Calculated properties

formula  symmetry  case  method  remark  valence band maximum below the vacuum level [eV]
C$_4$H$_8$Cl$_2$NpO$_3$(001) surface  No. 15  terminated by HCl over H, from the bulk band edges  r²SCAN+rVV10  -  7.35
Mg2CdZnSe4  I-42m  (110) surface, ending in CdZnSe2 over Se, from the bulk band edges  hybrid DFT (HSE06)  -  6.80
ordered BeSe$_{0.5}$S$_{0.5}$(102) surface  No. 122  -  r²SCAN+rVV10  -  6.48
Ba$_2$CaO$_6$U(010) surface  No. 14  terminated by O over O and Ba$_2$CaUO$_2$, from the bulk band edges  hybrid DFT (HSE06)  -  6.64
Ca$_2$CuF$_8$(20$\bar{1}$) surface  No. 12  terminated by F over F and Ca, from the bulk band edges  hybrid DFT (HSE06)  The electron affinity lies outside the usual range, so it may be wrong  10.40
(0 0 1)-oriented Cd4Te2SeS surface  I-42m  terminated by a half-occupied layer of Cd, with SeS beneath, from the bulk band edges  r²SCAN+rVV10  -  5.52
MnO$_8$Pt$_3$  -  substitutional Cr impurity at the Pt site in a sheet, on 1 of 9 sublattice sites  r²SCAN+rVV10  -  7.45
C$_8$H$_8$DyNO$_9$(101) surface  No. 2  terminated by O over O and H, from the bulk band edges  r²SCAN+rVV10  4f levels left out  6.13
Be2Pr2GeO7  P-421m  (100) surface, 3.8 Å film  DFT (r2SCAN)  not the ground state  3.90
B$_4$BiCr$_3$O$_{12}$(11$\bar{2}$3) surface  No. 155  terminated by a half-occupied layer of O over a half-occupied layer of Cr, B, 2 O (out of 3 O), a half-occupied layer of O, O, a half-occupied layer of B, Cr, 2 O, 2 O, B (out of BO) and 2 Cr, from the bulk band edges  r²SCAN+U  -  6.17
Ba(OH)$_2$·H$_2$O(010) surface  No. 26  terminated by OH over 2 H, from the bulk band edges  r²SCAN+rVV10  -  5.81
magnesium telluride(100) surface  No. 225  -  DFT (r2SCAN)  -  5.17